[HSE] α-quartz germanium oxide (space group P3₁21, No. 152): calculated direct band gap = 5.52 eV; vs experimental value: band gap = 6.6 eV (hexagonal, quartz type)
[RPBE] TiSi3O8 (space group C2/m): calculated lowest direct band-gap energy E_dir = 1.797 eV
[r²SCAN] Ba₂CuSe (space group P3m1, No. 156): calculated band gap Eg = 0.0 eV
[r²SCAN] Cu3Sn (space group P63/mmc), (0001) surface, 4.2 Å film: surface energy per unit area = 1.1 J m-2
[r2SCAN+rVV10] Ga₃IrS₃ (space group Cm, No. 8): magnetic moment per atom = 0.0 μB/atom
[phonons alone in PBEsol, at 300 K] Heusler Cu₂ZrAl: electron λ_mfp(300 K) = 7.1 nm
[GGA-PBE] K2PtSb2 (space group Cmcm): mass density = 5.09 g/cm3, formation energy ΔEcp relative to the most competing phases = -46 meV atom⁻¹, cohesive energy per atom = 3.00 eV atom⁻¹
[rigid-ion Morse (force field)] perovskite magnesium metagermanate (space group Pnma, No. 62): minimum optical phonon frequency ω_min at the Γ point (imaginary modes negative) = 129.8 cm^-1
[r²SCAN] Cu₃TaTe₃Se (space group R3m, No. 160): static εr = 8
[r²SCAN] Pd₃Cd₄Ga (space group I4/mcm, No. 140): mass density = 9.76 g/cm3, formation energy ΔEcp relative to the most competing phases = 69 meV atom⁻¹, cohesive energy per atom = 2.80 eV atom⁻¹, DOS at the Fermi level = 0.28 per eV per atom
[r2SCAN+rVV10] Ba₂P₂TeS₅ (space group P1̄, No. 2): first-stage gravimetric sulfur release capacity = 2.6 %
[LDA] MgHfN₂ (space group R3̄m, No. 166): TD-DFT optical penetration depth δp at λ = 30.4 nm = 13.9 nm, TD-DFT optical penetration depth δp at λ = 58.4 nm = 11.3 nm, TD-DFT reflectivity R at λ = 30.4 nm = 0.82 %, TD-DFT reflectivity R at λ = 58.4 nm = 13.1 %